DFT results

According to r²SCAN, CuLi5O4 (C2/m, #12) has a cell volume V of 187.0 Å³, a number of atoms in the cell of 20 and a volume per atom of 9.352 Å³. According to r²SCAN+U, Fe3Li2Na4O16P4 (P-1, #2) has a cell volume V (Z = 1) of 316.1 Å³ and a volume per atom of 10.90 Å³. At the rVV10 level, Br3H2 (Fdd2, #43) shows a cell volume V of 925.8 Å³ and a number of atoms in the cell of 40. At the HISS level, ordered LaSn0.5Ge0.5 (Pm, #6) shows a cell volume V (4 atoms) of 117.6 Å³. At the PET-OMAD-S (machine-learned potential) level, AgTa2 (I4/mmm, #139) shows a cell volume V of 103.1 Å³ and a number of atoms in the cell of 6. According to r²SCAN+rVV10, Sn4Ti6Zr (R-3m, #166) has a cell volume V (hexagonal axes, 33 atoms) of 636.9 Å³ and a volume per atom of 19.30 Å³. At the r²SCAN+rVV10 level, Hf2O3Se (Pnma, #62) shows a cell volume V of 339.1 Å³, a number of atoms in the cell of 24 and a volume per atom of 14.13 Å³. According to vdW-DF3-opt1, BiBrSe (P6_3mc, #186) has a cell volume V of 185.4 Å³ and a number of atoms in the cell of 6. At the BEEF-vdW level, YbBeSi (P63/mmc) shows a cell volume V of 106.4 Å³ and a number of atoms in the cell of 6. According to PET-MAD-S 1.6+D3(BJ) (machine-learned potential), I4SSb4Se3 (Pm, #6) has a cell volume V (Z = 1) of 377.7 Å³ and a volume per atom of 31.47 Å³. At the PET-OMat-S (machine-learned potential) level, Ni5Sb (Cmmm, #65) shows a cell volume V (12 atoms) of 145.6 Å³. At the r²SCAN-L level, Fe2GaV (P4/mmm, #123) shows a cell volume V (4 atoms) of 46.09 Å³.